{"formula": "manganese gallium oxide Mn2Ga2O5", "sg": "P63/mmc, No. 194", "xc": "r²SCAN+U", "volume of the unit cell (Z = 2) [Å³]": 206.5, "volume per atom [Å³]": 11.47}
{"formula": "Hg3MgSe3Te", "sg": "Amm2, No. 38", "xc": "r²SCAN", "volume of the unit cell [Å³]": 484.3, "number of formula units Z": 2, "volume per atom [Å³]": 30.27}
{"formula": "intermetallic IrCuAl2", "sg": "P4/mmm, No. 123", "xc": "PBEsol", "volume of the unit cell (Z = 1) [Å³]": 52.58}
{"formula": "Sb6S4Se2Te3", "sg": "Cm, No. 8", "xc": "rev-vdW-DF2", "volume of the unit cell [Å³]": 836.1, "number of atoms in the cell": 30, "volume per atom [Å³]": 27.87}
{"formula": "intermetallic NbAuSn2", "sg": "R-3m, No. 166", "xc": "r²SCAN", "volume of the unit cell (hexagonal axes) [Å³]": 248.2, "number of formula units Z": 3}
{"formula": "TiSiO4", "sg": "P21/c", "xc": "SevenNet-l3i5 (machine-learned potential)", "volume of the unit cell [Å³]": 111.3, "number of formula units Z": 2, "volume per atom [Å³]": 9.272}
{"formula": "lithium chromium zirconium sulfide LiCrZrS4", "sg": "Imma, No. 74", "xc": "r²SCAN", "volume of the unit cell [Å³]": 554.1, "number of formula units Z": 4}
{"formula": "intermetallic CoRu3Al4", "sg": "I4/mmm, No. 139", "xc": "r²SCAN", "volume of the unit cell [Å³]": 205.9, "number of formula units Z": 2, "volume per atom [Å³]": 12.87}
{"formula": "tantalum molybdenum carbide TaMoC2", "sg": "P4/mmm, No. 123", "xc": "PBEsol", "volume of the unit cell (4 atoms) [Å³]": 42.18, "volume per atom [Å³]": 10.55}
{"formula": "stannite-type InMn2CuSe4", "xc": "HSE06", "volume of the unit cell (16 atoms) [Å³]": 405.3}
{"formula": "Na2TaNbO6", "sg": "R3", "xc": "SevenNet-0 (machine-learned potential)", "volume of the unit cell (hexagonal axes, 30 atoms) [Å³]": 371.7, "volume per atom [Å³]": 12.39}
{"formula": "Cs2LiSb", "sg": "F-43m", "xc": "PBEsol", "volume of the unit cell (Z = 4) [Å³]": 582.9, "volume per atom [Å³]": 36.43}